{"compound": "Y2FeNi6", "space_group": "R-3m", "method": "r2SCAN meta-GGA", "volume of the conventional unit cell (hexagonal axes) [Å³]": 763.0, "number of formula units Z": 6}